Formula & Symmetry & Case & Method & E_surf for the lowest-energy termination of the most easily formed face in the N-rich limit [J m⁻²] & WF of the most easily formed facet in its most stable termination at the nitrogen-rich chemical potential limit [eV] \\
\hline
ZrW3Re4N12 & C2/m & rich: N & PBEsol & 1.18 & 7.44 \\